Co2Zn2SnSi (Amm2, #38) by PBEsol+DMFT => electronic specific heat coefficient C_el/T 11.448 mJ/(mol K²)
LaCo2Sn2 (C2/m, #12) by r²SCAN => E above hull 136 meV/atom, energy of cohesion 4.28 eV per atom, N(E_F) 0.52 per eV per atom, unenhanced Sommerfeld coefficient γ 6.10 mJ/(mol K²), theoretical density 7.78 g/cm3, E_form (SOC) -0.301 eV per atom
Ba2RhAu (Amm2, #38) by r²SCAN => E above hull 40 meV/atom, energy of cohesion 3.70 eV per atom, N(E_F) 0.22 per eV per atom, unenhanced Sommerfeld coefficient γ 2.04 mJ/(mol K²), theoretical density 7.73 g/cm3, E_form (SOC) -0.469 eV per atom
TiCoGa2 (Cmcm, #63), (001)-oriented surface, t_film = 6.2 Å by PBEsol+DMFT => electronic specific heat coefficient C_el/T 9.392 mJ/(mol K²)
CuZn2MnS4 (I-42m) by r²SCAN => S_vib at 50 K 26.4 J/(mol K), S_vib at 100 K 79.2 J/(mol K), S_vib at 200 K 173.6 J/(mol K), S_vib at 298 K 243.2 J/(mol K), S_vib at 600 K 375.2 J/(mol K), S_vib at 1000 K 475.2 J/(mol K)
RhBiP (P21/c) by r²SCAN => E above hull 60 meV/atom, energy of cohesion 4.17 eV per atom, N(E_F) 0.05 per eV per atom, unenhanced Sommerfeld coefficient γ 0.33 mJ/(mol K²), theoretical density 9.62 g/cm3, E_form (SOC) -0.432 eV per atom
SrRh2Zn9 (I41/amd, #141) by r²SCAN => E above hull 5 meV/atom, energy of cohesion 2.50 eV per atom, N(E_F) 0.41 per eV per atom, unenhanced Sommerfeld coefficient γ 11.5 mJ/(mol K²), theoretical density 7.63 g/cm3
cubic silicon diphosphide (SiP2) by r²SCAN => S_vib at 50 K 1.2 J/(mol K), S_vib at 100 K 9.0 J/(mol K), S_vib at 200 K 33.6 J/(mol K), S_vib at 298 K 56.1 J/(mol K), S_vib at 600 K 102.9 J/(mol K), S_vib at 1000 K 139.8 J/(mol K)
HfCo4Ag (F-43m, #216) by r²SCAN => E above hull 90 meV/atom, energy of cohesion 4.77 eV per atom, N(E_F) 1.01 per eV per atom, unenhanced Sommerfeld coefficient γ 14.22 mJ/(mol K²), theoretical density 10.89 g/cm3, E_form (SOC) -0.083 eV per atom
Sr2Rh4ZnAs3 (P-4m2, #115) by r²SCAN => E above hull 30 meV/atom, energy of cohesion 4.35 eV per atom, N(E_F) 0.53 per eV per atom, unenhanced Sommerfeld coefficient γ 12.6 mJ/(mol K²), theoretical density 7.89 g/cm3
Y2Ni15Ir2 (R-3m, #166) by r²SCAN => E above hull 43 meV/atom, energy of cohesion 5.04 eV per atom, N(E_F) 0.94 per eV per atom, unenhanced Sommerfeld coefficient γ 42.0 mJ/(mol K²), theoretical density 9.95 g/cm3, E_form (SOC) -0.189 eV per atom
amorphous Si0.54Al0.46O0.867N0.602 by r²SCAN+rVV10 (remark: a learned potential made the glass) => vibrational entropy S_vib at 300 K 1.46 k_B per atom, zero point energy E_ZP 101 meV/atom
tungsten ditelluride (WTe2) (P-6m2, #187) by r²SCAN+rVV10 => C_v(50 K) 25.8 J/(mol K), C_v(100 K) 51.9 J/(mol K), C_v(200 K) 67.5 J/(mol K), C_v(298 K) 71.4 J/(mol K), C_v(600 K) 74.1 J/(mol K), C_v(1000 K) 74.4 J/(mol K)
Co2Ag2Ir3 (Cm) by PBEsol+DMFT => electronic specific heat coefficient C_el/T 55.244 mJ/(mol K²)
YNiSb (P63mc, #186) by r²SCAN => E above hull 72 meV/atom, energy of cohesion 4.69 eV per atom, N(E_F) 0.09 per eV per atom, unenhanced Sommerfeld coefficient γ 0.66 mJ/(mol K²), theoretical density 7.29 g/cm3, E_form (SOC) -0.917 eV per atom
δ′-dititanium nitride (Ti2N) by r²SCAN, quasi-harmonic to first order, at constant pressure, with the electrons' part, if any => C_p(300 K) from r2SCAN 58.8 J/(mol K)
zirconium dodecaboride (ZrB12) (Fm-3m, #225) by r²SCAN => mass-specific heat capacity at 300 K 0.766 J/g·K, electronic heat capacity 1 J/(mol K)
Zr2VAgN (P4/mmm, #123) by r²SCAN => E above hull 56 meV/atom, energy of cohesion 5.53 eV per atom, N(E_F) 0.54 per eV per atom, unenhanced Sommerfeld coefficient γ 6.35 mJ/(mol K²), theoretical density 7.30 g/cm3
NiTi (P31m, #157), -1% [0001] uniaxial strain by PBEsol+DMFT => electronic specific heat coefficient C_el/T 7.698 mJ/(mol K²)
NbAu4 (I4/m), -2.4% uniaxial strain along [001] by PBEsol+DMFT => electronic specific heat coefficient C_el/T 17.095 mJ/(mol K²)
Pr2MgNi2 (P4/mbm, #127) by r²SCAN => E above hull 0.0 meV/atom, N(E_F) 0.66 per eV per atom, unenhanced Sommerfeld coefficient γ 7.85 mJ/(mol K²), theoretical density 6.34 g/cm3
BaGaGe (P63/mmc) by r²SCAN => E above hull 0.0 meV/atom, energy of cohesion 3.57 eV per atom, N(E_F) 0.45 per eV per atom, unenhanced Sommerfeld coefficient γ 3.18 mJ/(mol K²), theoretical density 5.55 g/cm3
K2PtAs2 (Cmcm, #63), element: Pt by r²SCAN, harmonic, at constant volume => harmonic heat capacity C_V at 298 K (r2SCAN) 120.5 J/(mol K)
Na2Cu2SnS4 (C2/m, #12) by r²SCAN => E above hull 40 meV/atom, energy of cohesion 3.51 eV per atom, N(E_F) 0.03 per eV per atom, unenhanced Sommerfeld coefficient γ 0.63 mJ/(mol K²), theoretical density 4.03 g/cm3, E_form (SOC) -0.732 eV per atom
orthorhombic ruthenium diboride (RuB2) by r²SCAN => mass-specific heat capacity at 300 K 0.405 J/g·K, electronic heat capacity 0.3 J/(mol K)
amorphous Ge22Sb20Se19S39 by r²SCAN+rVV10 (remark: a learned potential made the glass) => vibrational entropy S_vib at 300 K 4.44 k_B per atom, zero point energy E_ZP 32.3 meV/atom
Sr4ScIn5 (P4/mmm, #123) by r²SCAN => E above hull 46 meV/atom, energy of cohesion 2.84 eV per atom, N(E_F) 0.52 per eV per atom, unenhanced Sommerfeld coefficient γ 12.3 mJ/(mol K²), theoretical density 5.23 g/cm3
zinc hypophosphite (Zn(H2PO2)2) (Pmma, #51) by r²SCAN+rVV10 => S_vib at 50 K 16 J/(mol K), S_vib at 100 K 53 J/(mol K), S_vib at 200 K 120 J/(mol K), S_vib at 298 K 172 J/(mol K), S_vib at 600 K 294 J/(mol K), S_vib at 1000 K 406 J/(mol K)
Ni5Sb2 with Fe on 4 of 20 Ni sites and Sn on 2 of 8 Sb sites by r²SCAN (remark: it fails the test of stability) => ΔV/V on formation from the elements -17.29 %, formation energy (E_form) -0.0746 eV/atom, energy with respect to the most stable combination of other phases 0.1288 eV/atom
amorphous Zr80B20 (at.%) by r²SCAN (remark: a learned potential made the glass) => vibrational entropy S_vib at 300 K 3.98 k_B per atom, zero point energy E_ZP 37.3 meV/atom
Mg5Rh2Au (Pbam) by r²SCAN => E above hull 62 meV/atom, energy of cohesion 3.28 eV per atom, N(E_F) 0.46 per eV per atom, unenhanced Sommerfeld coefficient γ 8.80 mJ/(mol K²), theoretical density 6.52 g/cm3, E_form (SOC) -0.429 eV per atom
PdPtNi2Te8 (C2/m) by PBEsol+DMFT => electronic specific heat coefficient C_el/T 16.75 mJ/(mol K²)